1. CrNiRh6 (P4/mmm): DFT (r2SCAN) unscreened intraband plasma energy 6.72 eV, minimum principal-axis bare plasma energy ħω_p,min 6.59 eV, lowest volume plasmon energy E<sub>p</sub> 9.09 eV, plasmonic quality factor −ε<sub>1</sub>/ε<sub>2</sub> at 633 nm 0.79, fraction of incident sunlight absorbed by an opaque specimen 22 %, visible light transmittance of a 10 nm film 12 %
2. tetragonal VGa (P4/mmm, no. 123): DFT (r2SCAN) unscreened intraband plasma energy 4.47 eV, minimum principal-axis bare plasma energy ħω_p,min 4.14 eV, lowest volume plasmon energy E<sub>p</sub> 16.04 eV, fraction of incident sunlight absorbed by an opaque specimen 50 %, visible light transmittance of a 10 nm film 20 %, hyperbolic bandwidth 0.00 eV
3. monoclinic La<sub>4</sub>Ge<sub>5</sub>Si<sub>2</sub> (P2/m, no. 10): DFT (r2SCAN) unscreened intraband plasma energy 3.20 eV, minimum principal-axis bare plasma energy ħω_p,min 2.60 eV, lowest volume plasmon energy E<sub>p</sub> 13.66 eV, plasmonic quality factor −ε<sub>1</sub>/ε<sub>2</sub> at 633 nm 0.20, fraction of incident sunlight absorbed by an opaque specimen 43 %, visible light transmittance of a 10 nm film 27 %
4. tetragonal ZrTa<sub>2</sub>Ir<sub>9</sub> (P4/mmm, no. 123): DFT (r2SCAN) unscreened intraband plasma energy 5.12 eV, minimum principal-axis bare plasma energy ħω_p,min 4.78 eV, lowest volume plasmon energy E<sub>p</sub> 14.17 eV, fraction of incident sunlight absorbed by an opaque specimen 43 %, visible light transmittance of a 10 nm film 15 %, hyperbolic bandwidth 0.00 eV
5. orthorhombic Ba<sub>3</sub>In<sub>2</sub>Si<sub>2</sub> (Immm, no. 71): DFT (r2SCAN) unscreened intraband plasma energy 2.09 eV, minimum principal-axis bare plasma energy ħω_p,min 0.68 eV, lowest volume plasmon energy E<sub>p</sub> 10.29 eV, interband absorption onset energy 0.31 eV, fraction of incident sunlight absorbed by an opaque specimen 59 %, visible light transmittance of a 10 nm film 30 %
6. triclinic Ta<sub>2</sub>Nb<sub>4</sub>W (P-1, no. 2): DFT (r2SCAN) unscreened intraband plasma energy 6.98 eV, minimum principal-axis bare plasma energy ħω_p,min 6.81 eV, lowest volume plasmon energy E<sub>p</sub> 14.03 eV, plasmonic quality factor −ε<sub>1</sub>/ε<sub>2</sub> at 633 nm 0.10, fraction of incident sunlight absorbed by an opaque specimen 32 %, visible light transmittance of a 10 nm film 24 %
7. tetragonal ordered Mg<sub>0.5</sub>Zn<sub>2.5</sub>Ag<sub>2</sub> (P4/mmm, no. 123): DFT (r2SCAN) unscreened intraband plasma energy 7.91 eV, minimum principal-axis bare plasma energy ħω_p,min 7.72 eV, lowest volume plasmon energy E<sub>p</sub> 10.64 eV, plasmonic quality factor −ε<sub>1</sub>/ε<sub>2</sub> at 633 nm 1.0, fraction of incident sunlight absorbed by an opaque specimen 20 %, visible light transmittance of a 10 nm film 22 %
8. tetragonal Sc<sub>4</sub>ZrAl<sub>5</sub> (P4/mmm, no. 123): DFT (r2SCAN) unscreened intraband plasma energy 2.93 eV, minimum principal-axis bare plasma energy ħω_p,min 2.23 eV, lowest volume plasmon energy E<sub>p</sub> 14.91 eV, plasmonic quality factor −ε<sub>1</sub>/ε<sub>2</sub> at 633 nm 0.03, fraction of incident sunlight absorbed by an opaque specimen 43 %, visible light transmittance of a 10 nm film 18 %
9. IrPdZnGa (F-43m): DFT (r2SCAN) unscreened intraband plasma energy 6.29 eV, lowest volume plasmon energy E<sub>p</sub> 19.14 eV, plasmonic quality factor −ε<sub>1</sub>/ε<sub>2</sub> at 633 nm 0.24, fraction of incident sunlight absorbed by an opaque specimen 38 %, visible light transmittance of a 10 nm film 31 %, mean imaginary dielectric constant ε₂ due to interband transitions at wavelengths of 800 to 2500 nm 23
10. tetragonal Ti<sub>2</sub>NbFe<sub>5</sub>B<sub>2</sub> (P4/mbm, no. 127): DFT (r2SCAN) unscreened intraband plasma energy 1.97 eV, minimum principal-axis bare plasma energy ħω_p,min 1.79 eV, lowest volume plasmon energy E<sub>p</sub> 16.86 eV, fraction of incident sunlight absorbed by an opaque specimen 43 %, visible light transmittance of a 10 nm film 11 %, hyperbolic bandwidth 0.00 eV
11. La2Pt4SbAs3 (P-4m2): DFT (r2SCAN) unscreened intraband plasma energy 3.80 eV, minimum principal-axis bare plasma energy ħω_p,min 2.93 eV, lowest volume plasmon energy E<sub>p</sub> 13.76 eV, fraction of incident sunlight absorbed by an opaque specimen 46 %, visible light transmittance of a 10 nm film 29 %, hyperbolic bandwidth 0.00 eV
12. orthorhombic La<sub>3</sub>Bi<sub>7</sub> (Cmmm, no. 65): r²SCAN+rVV10 unscreened intraband plasma energy 4.46 eV, minimum principal-axis bare plasma energy ħω_p,min 3.57 eV, lowest volume plasmon energy E<sub>p</sub> 13.54 eV, plasmonic quality factor −ε<sub>1</sub>/ε<sub>2</sub> at 633 nm 0.22, fraction of incident sunlight absorbed by an opaque specimen 34 %, visible light transmittance of a 10 nm film 19 %
13. hexagonal TlSc<sub>3</sub>N<sub>2</sub> (P6<sub>3</sub>/mmc, no. 194): DFT (r2SCAN) unscreened intraband plasma energy 4.15 eV, minimum principal-axis bare plasma energy ħω_p,min 1.07 eV, lowest volume plasmon energy E<sub>p</sub> 12.83 eV, plasmonic quality factor −ε<sub>1</sub>/ε<sub>2</sub> at 633 nm 0.02, fraction of incident sunlight absorbed by an opaque specimen 49 %, visible light transmittance of a 10 nm film 36 %
14. hexagonal Mg<sub>3</sub>In<sub>5</sub>Ga<sub>3</sub> (P-62m, no. 189): DFT (r2SCAN) unscreened intraband plasma energy 6.86 eV, minimum principal-axis bare plasma energy ħω_p,min 6.31 eV, lowest volume plasmon energy E<sub>p</sub> 11.92 eV, plasmonic quality factor −ε<sub>1</sub>/ε<sub>2</sub> at 633 nm 2.2, fraction of incident sunlight absorbed by an opaque specimen 13 %, visible light transmittance of a 10 nm film 18 %
15. tetragonal MgZr<sub>12</sub>Al<sub>3</sub> (P4/mmm, no. 123): DFT (r2SCAN) unscreened intraband plasma energy 2.99 eV, lowest volume plasmon energy E<sub>p</sub> 15.95 eV, plasmonic quality factor −ε<sub>1</sub>/ε<sub>2</sub> at 633 nm 0.03, fraction of incident sunlight absorbed by an opaque specimen 38 %, visible light transmittance of a 10 nm film 20 %, hyperbolic bandwidth 0.00 eV
16. ScMgZn3 (Cmcm): DFT (r2SCAN) unscreened intraband plasma energy 4.68 eV, minimum principal-axis bare plasma energy ħω_p,min 2.88 eV, lowest volume plasmon energy E<sub>p</sub> 13.18 eV, plasmonic quality factor −ε<sub>1</sub>/ε<sub>2</sub> at 633 nm 0.61, fraction of incident sunlight absorbed by an opaque specimen 33 %, visible light transmittance of a 10 nm film 26 %
17. monoclinic NiPt<sub>2</sub>Te<sub>6</sub> (C2/m, no. 12): r²SCAN+rVV10 unscreened intraband plasma energy 2.88 eV, minimum principal-axis bare plasma energy ħω_p,min 2.60 eV, lowest volume plasmon energy E<sub>p</sub> 18.17 eV, fraction of incident sunlight absorbed by an opaque specimen 50 %, visible light transmittance of a 10 nm film 24 %, hyperbolic bandwidth 0.00 eV
18. Co2HfSi (Fm-3m): DFT (r2SCAN) unscreened intraband plasma energy 3.20 eV, lowest volume plasmon energy E<sub>p</sub> 19.68 eV, fraction of incident sunlight absorbed by an opaque specimen 57 %, visible light transmittance of a 10 nm film 24 %, mean imaginary dielectric constant ε₂ due to interband transitions at wavelengths of 800 to 2500 nm 7.9
19. tetragonal ordered YIn<sub>0.25</sub>Al<sub>0.75</sub> (P4/mmm, no. 123): DFT (r2SCAN) unscreened intraband plasma energy 3.30 eV, minimum principal-axis bare plasma energy ħω_p,min 2.43 eV, lowest volume plasmon energy E<sub>p</sub> 13.23 eV, plasmonic quality factor −ε<sub>1</sub>/ε<sub>2</sub> at 633 nm 0.08, fraction of incident sunlight absorbed by an opaque specimen 41 %, visible light transmittance of a 10 nm film 17 %
20. tetragonal Fe<sub>2</sub>Co<sub>2</sub>Ni<sub>2</sub>GaAl (P-4m2, no. 115): DFT (r2SCAN) unscreened intraband plasma energy 6.64 eV, lowest volume plasmon energy E<sub>p</sub> 16.75 eV, plasmonic quality factor −ε<sub>1</sub>/ε<sub>2</sub> at 633 nm 0.09, fraction of incident sunlight absorbed by an opaque specimen 39 %, visible light transmittance of a 10 nm film 24 %, hyperbolic bandwidth 0.00 eV
21. trigonal SrMgAu<sub>2</sub>Al<sub>2</sub> (P-3m1, no. 164): DFT (r2SCAN) unscreened intraband plasma energy 5.54 eV, minimum principal-axis bare plasma energy ħω_p,min 1.83 eV, lowest volume plasmon energy E<sub>p</sub> 8.34 eV, plasmonic quality factor −ε<sub>1</sub>/ε<sub>2</sub> at 633 nm 0.20, fraction of incident sunlight absorbed by an opaque specimen 36 %, visible light transmittance of a 10 nm film 31 %
22. cubic Mn<sub>3</sub>ZnC (Pm-3m, no. 221): DFT (r2SCAN) unscreened intraband plasma energy 3.83 eV, lowest volume plasmon energy E<sub>p</sub> 15.71 eV, fraction of incident sunlight absorbed by an opaque specimen 50 %, visible light transmittance of a 10 nm film 25 %, mean imaginary dielectric constant ε₂ due to interband transitions at wavelengths of 800 to 2500 nm 18
23. tetragonal Y<sub>2</sub>Ni<sub>3</sub>CuSn<sub>4</sub> (P-4m2, no. 115): DFT (r2SCAN) unscreened intraband plasma energy 4.97 eV, minimum principal-axis bare plasma energy ħω_p,min 4.56 eV, lowest volume plasmon energy E<sub>p</sub> 14.54 eV, fraction of incident sunlight absorbed by an opaque specimen 44 %, visible light transmittance of a 10 nm film 35 %, hyperbolic bandwidth 0.00 eV
24. MgNbNi4 (F-43m): DFT (r2SCAN) unscreened intraband plasma energy 3.18 eV, lowest volume plasmon energy E<sub>p</sub> 13.13 eV, fraction of incident sunlight absorbed by an opaque specimen 35 %, visible light transmittance of a 10 nm film 16 %, mean imaginary dielectric constant ε₂ due to interband transitions at wavelengths of 800 to 2500 nm 61